La1 Li1 O4 V1 in P4/nmm, tetragonal by PBE+U -> conventional cell volume 176.4 Å³, number of atoms in the cell 14
Si2 Sr1 in P3̄m1, trigonal by DFT-r2SCAN -> conventional cell volume (Z = 1) 70.32 Å³
B12 Cu1 Li1 Si2 in P1̄, triclinic by DFT-r2SCAN -> conventional cell volume (Z = 2) 283.5 Å³, volume per atom 8.860 Å³
RbAuBr4 in P21/c by DFT-HSE06 -> conventional cell volume 443.2 Å³, number of formula units Z 2, volume per atom 36.94 Å³